HSE predicts that MgInAs (#166) has a computed band-gap energy of 0.00 eV.
PBEsol+DMFT gives NbMoO₅ (#38) (pressurized to 2 GPa) a largest screened d-shell local moment in the paramagnetic phase of 0.466 μ_B, a highest instantaneous on-site magnetic moment of the d electrons of 1.635 μ_B and a mass enhancement factor of 1.541.
r²SCAN gives K₃NpO₄(OH)₂·2H₂O (#14) (temp. 300 K) a b-axis κph within one 100 nm crystallite of 0.89 W/(m·K) and a κL ∥ c (within one 100 nm grain) of 1.0 W/(m·K).
r²SCAN gives CaCu₂Al₂ (#139) a ρλ figure of merit along the worst transport axis of 12.8 ×10⁻¹⁶ Ω m².